Computed values

When MoFe6Sr4O16 (#42) is calculated with PBE+U, the cell volume V is 2030 Å³ and the number of formula units Z is 4. We ran r2SCAN+SOC on Pb3Be2S3Se2 (#166) and found that its volume of the conventional unit cell (hexagonal axes, 30 atoms) is 638.9 Å³.